OsPtRbO6 (No. 74)
functional: r2SCAN
net moment: 0.49 μB/formula unit

IrMnGe (No. 62)
functional: r2SCAN+rVV10
net moment: 3.98 μB/formula unit

Sc4NiTe (P21/m)
functional: r2SCAN
remark: the magnetic order is undecided
net moment: 0.00 μB/formula unit

MgSeCl6 (No. 148)
functional: r2SCAN+rVV10
net moment: 0.00 μB/formula unit